- Pnma LaScO3(001) on Pm-3m RuAl(110): r2SCAN+rVV10 (remark: this method missed its lab check) bulk static dielectric constant of the film material along the film normal 29.9, high-frequency relative permittivity ε∞ of the film's bulk crystal along the interface normal 4.74
- Ni(100) [Fm-3m] covered by LaAlO3(110) [Pm-3m]: r2SCAN+rVV10 (remark: this method missed its lab check) bulk static dielectric constant of the film material along the film normal 29.5, high-frequency relative permittivity ε∞ of the film's bulk crystal along the interface normal 4.48